Simulation summary

tetragonal B$_2$C$_2$Th (space group P4/mbm, #127)
functional: r²SCAN, harmonic
high-to-low edge ratio of the lowest-lying vibrational band gap at the r2SCAN level (1 if no gap opens): 1.1
zero-point energy (r2SCAN): 102.5 meV per atom
entropy of lattice vibrations at 298 K at the r2SCAN level: 73.0 J/(mol K)

B2O3 (space group Cc)
functional: r²SCAN+rVV10, harmonic
high-to-low edge ratio of the lowest-lying vibrational band gap at the r2SCAN level (1 if no gap opens): 1.07
zero-point energy (r2SCAN): 132.1 meV per atom
entropy of lattice vibrations at 298 K at the r2SCAN level: 62.5 J/(mol K)
observed: B2O3 (phase not stated): standard entropy 53.97 J/(mol K) (298 K, crystalline)

Mo3Te4 (space group R-3), element: Te
functional: r²SCAN+rVV10, harmonic
high-to-low edge ratio of the lowest-lying vibrational band gap at the r2SCAN level (1 if no gap opens): 1.08
zero-point energy (r2SCAN): 27.7 meV per atom
entropy of lattice vibrations at 298 K at the r2SCAN level: 259.0 J/(mol K)
average vibrational frequency of Te (r2SCAN): 115 1/cm
⟨F⟩_Te (r²SCAN): 118 N/m
square root of the one-axis MSD of tellurium atoms at 0 K calculated with the r²SCAN functional: 0.0381 Å

orthorhombic Al$_2$O$_3$ (space group Cmc2$_1$, #36)
functional: r²SCAN, harmonic
high-to-low edge ratio of the lowest-lying vibrational band gap at the r2SCAN level (1 if no gap opens): 1
zero-point energy (r2SCAN): 91.6 meV per atom
entropy of lattice vibrations at 298 K at the r2SCAN level: 58.0 J/(mol K)
observed: Al2O3 (phase not stated): standard entropy 50.92 J/(mol K) (298.15 K)